Ir$_{5}$Rh$_{4}$Co in P4/mmm; r2SCAN + spin-orbit coupling; Co orbital magnetic moment (spin quantization axis along c) 0.072 μB; μ$_{orb}$ of Co (spins ∥ [110]) 0.096 μB
Zr4FeAu in P4/mcc; r2SCAN + spin-orbit coupling; Fe orbital magnetic moment (spin quantization axis along c) 0.020 μB
HfCoIr in Imma; r2SCAN + spin-orbit coupling; m$_{orb}$(Co) for M ∥ b 0.113 μB; Co orbital magnetic moment (spin quantization axis along c) 0.111 μB
Cu2InF6 in Pnnm; r2SCAN + spin-orbit coupling; Cu orbital magnetic moment (spin quantization axis along c) 0.032 μB; m$_{orb}$(Cu) for M ∥ a 0.055 μB